Task: estimate the r2SCAN result for a (01-15)-oriented surface of Sc2HfB4N (space group R-3m).
Answer: work function 3.5 eV

Task: estimate the r2SCAN+rVV10 result for a (11-20)-oriented surface of LaPtSbO6 (space group P312) (5.3 Å slab) (remark: doubtful: it includes the strain energy of another functional's geometry).
Answer: γ_surf 1.6 J/m²